First-principles data

Ta3Sb (Pm-3n)
functional: LDA
formation enthalpy: -0.16 eV/atom

Ta2Hf4O13 (P-1)
functional: r2SCAN
formation enthalpy: -3.53 eV/atom

Be4ON2 (Fd-3m)
functional: r2SCAN
formation enthalpy: -1.53 eV/atom

Lu7Ru2Te2 (Imm2)
functional: r2SCAN
formation enthalpy: -0.77 eV/atom

Cr3Si-type HgTi3
functional: PBE
formation enthalpy: -0.11 eV/atom

K5AgBi2 (R-3m)
functional: r2SCAN+rVV10
formation enthalpy: -0.45 eV/atom

AgFeNa2As2 (P-4m2)
functional: r2SCAN
formation enthalpy: -0.33 eV/atom

Mn3FeCrS5 (C2221)
functional: r2SCAN+rVV10
formation enthalpy: -0.89 eV/atom